NiIn4 [I4/mmm] by SevenNet-l3i5 (machine-learned potential) → unit-cell volume 226.1 Å³, number of formula units Z 2
La4PSe3 [I4/mmm] by r2SCAN → unit-cell volume (16 atoms) 452.8 Å³
MoGe2 [P6222] by HSE06 → unit-cell volume 133.4 Å³, number of atoms in the cell 9
CsPb2NiCl8 [P-1] by r2SCAN+U+rVV10 → unit-cell volume (12 atoms) 333.1 Å³, volume per atom 27.76 Å³
Li5AgSe3 [C2/c] by r2SCAN → unit-cell volume 670.7 Å³, number of formula units Z 4, volume per atom 18.63 Å³
Ag3Zn [I4/mmm] by PBEsol → unit-cell volume 127.8 Å³, number of atoms in the cell 8
VPd [P4/mmm] by MACE-MPA-0 (machine-learned potential) → unit-cell volume (Z = 1) 28.37 Å³
Sr4Sb2Se [I4/mmm] by HSE06 → unit-cell volume (Z = 2) 546.2 Å³
rhombohedral lanthanum tungsten nitride by r2SCAN+D4 → unit-cell volume (hexagonal axes, 30 atoms) 385.5 Å³, volume per atom 12.85 Å³
SrGa2B2O7 [Cmcm] by r2SCAN → unit-cell volume 559.2 Å³, number of atoms in the cell 48, volume per atom 11.65 Å³
Pb3Bi2Te6 [R-3m] by r2SCAN+rVV10 → unit-cell volume (hexagonal axes, Z = 3) 1144 Å³
NbV2Al3 [C2/m] by optB88-vdW → unit-cell volume 181.6 Å³, number of atoms in the cell 12, volume per atom 15.13 Å³
BaMg2Au3 [P4/mmm] by HSE06 → unit-cell volume 131.6 Å³, number of formula units Z 1, volume per atom 21.93 Å³
CuTaO3 [R-3c] by HSE06 → unit-cell volume (hexagonal axes) 331.4 Å³, number of atoms in the cell 30, volume per atom 11.05 Å³
CuMnTe4 [P2_1/c] by r2SCAN+rVV10 → unit-cell volume 304.6 Å³, number of formula units Z 2, volume per atom 25.38 Å³
Rh3Ag2 [R-3m] by r2SCAN → unit-cell volume (hexagonal axes) 225.6 Å³, number of atoms in the cell 15, volume per atom 15.04 Å³